Simulation summary

cubic EuRh2 (#227) by r2SCAN meta-GGA => CIELAB lightness L* 85, a* value -1, colour coordinate b* 9, CIELAB chroma C* 9
monoclinic SrAgO2 (#12), uniaxial strain ∥ [001]: -1.2% by HSE06 hybrid DFT => calculated bandgap 1.54 eV